| Compound | Symmetry | System | Functional | Remark | Result |
|---|---|---|---|---|---|
| α-quartz SiO2 | P3221 | interstitial Cu | r²SCAN with HSE06 band edges | - | (2+/+) thermodynamic transition level above the valence band edge 1.34 eV; (2+/+) thermodynamic transition level below the conduction band edge 6.44 eV; (+/-) thermodynamic transition level above the valence band edge 6.06 eV; (+/-) thermodynamic transition level below the conduction band edge 1.72 eV |
| Y₂ZnGa | Fm3̄m, #225 | - | DFT-r2SCAN | - | Im ε_inter at ħω = 3 eV 17; Im ε_inter at ħω = 5 eV 6.8 |
| amorphous Hf₂Si₂N₂O₅ | - | Si_O center | DFT-HSE06 | this method failed its lab check in oxides; a learned potential made the glass | site-to-site standard deviation of the ε(+2/+1) transition level relative to the valence band maximum 0.40 eV; site-to-site standard deviation of the ε(+1/0) transition level relative to the valence band maximum 0.59 eV; site-to-site standard deviation of the ε(0/-1) transition level relative to the valence band maximum 0.41 eV; site-to-site standard deviation of the ε(-1/-2) transition level relative to the valence band maximum 0.36 eV; site-to-site standard deviation of the ε(+2/0) transition level relative to the valence band maximum 0.32 eV; site-to-site standard deviation of the ε(0/-2) transition level relative to the valence band maximum 0.28 eV |
| Cs₆AgI₅ | C2/m, #12 | - | r²SCAN+rVV10 | - | mean Bader charge on cesium atoms 0.80 e; mean Bader charge on silver atoms -0.72 e; mean Bader charge on iodine atoms -0.82 e |
| (010)-oriented KBiO₂ surface | C2/c, #15 | top layer K, then Bi, from the bulk band edges | DFT-r2SCAN | - | surface IP 3.94 eV |
| GeAs2S5 | Pnna | - | r²SCAN+rVV10 | - | ρ 3.30 g/cc; energy relative to the most stable decomposition products 35 meV per atom; cohesive energy E_c 3.42 eV/atom |
| Mg₃Au₂Zn₂ | Cmmm, #65 | - | r²SCAN+SOC | - | calculated energy band gap 0.00 eV |
| AgAl | - | (100) thin film, ~9 Å thick ({110} of the parent cubic lattice), outermost Al replaced by Ga | DFT (LDA) | doubtful | DOS within ~0.2 eV of E_F 0.367 states/eV per atom |
| C₁₁H₁₈O₄ | P2₁, #4 | - | DFT-HSE06 | - | calculated lowest direct bandgap 6.20 eV; calculated E_g (with SOC) 6.16 eV |
| ScNiCu | Cmcm, #63 | - | PET-OMat-S (machine-learned potential) | - | Hill-averaged shear modulus G_H 44.18 GPa; E_VRH 117.2 GPa; Poisson's ratio (Hill) 0.327; longitudinal wave velocity of the polycrystalline aggregate 5.228 km s⁻¹; transverse wave speed c_T in a polycrystalline solid 2.654 km s⁻¹; Debye temperature Θ_D from the average sound velocity 361.1 K |
| (111)-oriented A15 Cr₃Ir surface | - | top layer half a layer of Ir, then 3 Cr | DFT-r2SCAN | - | surface energy σ 2.48 J/m² |
| MgCdS2 | Cm | - | DFT-r2SCAN | - | highest linear electro-optical (Pockels) coefficient 2.18 pm/V; maximum n³r 20.7 pm/V; largest electro-optic n³r normalised to the permittivity along the field 2.76 pm/V |
| MgHg₄S₅ | I4̄m2, #119 | - | r²SCAN+rVV10 and r²SCAN | - | stiffness coefficient c11 87.1 GPa; stiffness coefficient c12 42.9 GPa; stiffness coefficient c13 56.5 GPa; stiffness coefficient c33 69.6 GPa; stiffness coefficient c44 21.5 GPa; stiffness coefficient c66 8.0 GPa |
| MoCr₂₂C₆ | Fm3̄m, #225 | - | DFT-r2SCAN | - | first-neighbor distance r(Cr–C) 2.13 Å; NN Cr–Cr separation 2.38 Å; first-neighbor distance r(Mo–Cr) 2.60 Å |
| PaPuBr₆ | C2/m, #12 | - | r²SCAN+rVV10 | - | saturation magnetization 0.28 T; P(E_F) 100 % |
| Nb₃Rh₂Ir | P4/mmm, #123 | - | DFT-r2SCAN | - | maximum ρλ over the transport axes 7.37 ×10⁻¹⁶ Ω m² |
| TaSn₃S₈ | C2/m, #12 | Cl_S center (site 3 of 4), 1 of 24 replaced | DFT (LDA) | - | DOS within ~0.4 eV of E_F 0.224 states/eV per atom |
| MnAu₅ | C2/m, #12 | - | DFT-r2SCAN | - | DOS within ~0.2 eV of E_F 0.305 states/eV per atom; DOS spin polarization near E_F -13.43 %; largest atomic spin magnetic moment 4.286 μB |
| MnTe2O5 | P42/nbc | - | r²SCAN+U | - | vib. free energy (50 K) 60 meV per atom; vib. free energy (100 K) 58 meV per atom; vib. free energy (200 K) 45 meV per atom; vib. free energy (298 K) 25 meV per atom; vib. free energy (600 K) -75 meV per atom; vib. free energy (1000 K) -263 meV per atom |
| HfLi₂AgAuHg | Pm, #6 | 1:1 superlattice | TM | - | DOS within ~0.4 eV of E_F 0.419 states/eV per atom |
| NaSbI₄ | C2/m, #12 | - | DFT-HSE06 | - | calculated lowest direct bandgap 2.17 eV |
| Gd2Si4CN6 | P21/c | - | DFT-r2SCAN | - | first-neighbor distance r(Si–N) 1.72 Å; first-neighbor distance r(Si–C) 1.87 Å; first-neighbor distance r(Gd–N) 2.35 Å |
| CaGeS2 | Pmn21 | - | r²SCAN shifted to the HSE06 gap | - | calculated blueshift of the absorption onset from the bandgap 0.01 eV; photon energy hν at the 10 per micron onset of direct absorption 2.19 eV; direct absorption coefficient at 589 nm 9.6 per μm; photovoltaic efficiency limit of a 0.5 μm film from direct optical transitions 30.4 % |
| BaSrCu₂Se₂F₂ | P4mm, #99 | V_Se center, 1a position with (x, y, z) = (0, 0, 0.5) | r²SCAN with HSE06 band edges | - | 0–0 transition energy for electron capture starting from charge state +2 1.57 eV; reorganization energy for electron capture by the q = +2 defect 0.64 eV; avg. phonon energy (e⁻ capture at q = +2) 14 meV; lower bound to the Huang-Rhys S factor for electron capture at a centre in charge state +2 45.7; classical energy barrier to non-radiative electron capture by the defect in charge state +2 0.34 eV; peak photon energy emitted if electron capture by the +2 charge state is radiative 0.93 eV |